First-principles data

silver(001) coating on zinc fluoride (100); r2SCAN+rVV10 with HSE06 band edges; φ<sub>Bn</sub>: 0.80 eV
tetragonal BiTl<sub>8</sub> (space group I4/mmm); DFT (r2SCAN); minimum Tl–Bi interatomic distance: 3.41 Å; Tl–Tl nearest-neighbor distance: 3.43 Å
Li3NbSeTe3 (space group R3m); DFT (PBEsol); static dielectric constant κ: 5.3
trigonal AsCuTe (space group P-3m1); DFT (PBEsol); lowest zone-center optical phonon frequency (negative if imaginary): 38.70 cm-1
trigonal zirconium(I) chloride (space group P-3m1); r2SCAN+rVV10; principal EFG component V<sub>zz</sub> at the Zr site: -4.87 ×10²¹ V/m²; Zr-site field-gradient asymmetry parameter: 0.00; abs(C<sub>Q</sub>) for Zr: 20.7 MHz; highest Zr NQR frequency: 6.22 MHz; principal EFG component V<sub>zz</sub> at the Cl site: 1.61 ×10²¹ V/m²; Cl-site field-gradient asymmetry parameter: 0.00
monoclinic IrK<sub>2</sub>O<sub>4</sub>Rb<sub>2</sub> (space group C2/m); hybrid DFT (HSE06); calculated electronic band gap: 2.34 eV
CaCrP2O7 (space group P-1); r2SCAN+U and HSE06; frequency of the strongest IR mode: 1080 cm-1; maximum IR mode intensity: 1303 km/mol; total IR intensity: 7625 km/mol; wavenumber of the highest-lying longitudinal polar phonon: 1229 cm-1
C3H12NNaO8P2 (space group P-1), Cl on O's site, site 2i at 0.36 0.3 0.97; hybrid DFT (HSE06); (+1/−1) defect level above the top of the valence band: 3.39 eV; (+1/−1) defect level below the bottom of the conduction band: 3.29 eV